Crystal	Symmetry	Theory	Result
rock-salt SrO	-	r²SCAN	unit cell volume 138.1 Å³; number of atoms in the cell 8
CH3SiNO	Pnma	HSE06+D3	unit cell volume (28 atoms) 369.0 Å³
orthorhombic Sr3Hg2Sn3	Cmcm	r²SCAN	unit cell volume 974.4 Å³; number of atoms in the cell 32
rhombohedral Li3NiS8	R-3	r²SCAN	unit cell volume (hexagonal axes) 600.1 Å³; number of atoms in the cell 36
hexagonal AuBeAs	P63mc	r²SCAN	unit cell volume (6 atoms) 103.2 Å³
H2CdO2	P-3m1	SevenNet-0+D3(BJ) (machine-learned potential)	unit cell volume (Z = 1) 50.60 Å³; volume per atom 10.12 Å³
antifluorite Na2O	-	SCAN	unit cell volume 164.5 Å³; number of atoms in the cell 12; volume per atom 13.71 Å³
HfZrO4	Pc	r²SCAN+D3(BJ)-ATM	unit cell volume 134.4 Å³; number of atoms in the cell 12
monoclinic Ni3Cr2O6	C2/m	r²SCAN+U	unit cell volume (22 atoms) 213.8 Å³
monoclinic ScNbI7	C2/m	r²SCAN+rVV10	unit cell volume (36 atoms) 1315 Å³
cubic TaIn	P213	GGA-PBEsol	unit cell volume (Z = 4) 156.5 Å³
trigonal CsHf12B16Bi7	P3m1	r²SCAN	unit cell volume 637.2 Å³; number of atoms in the cell 36